Computed values

1. Al3 Pd1 Zr2 in P6_3/mmc, hexagonal, Li substitutional on Pd (Li_{Pd}), 1 in 6: GGA-PBEsol N(E) within ~0.4 eV of EF 0.828 states/eV per atom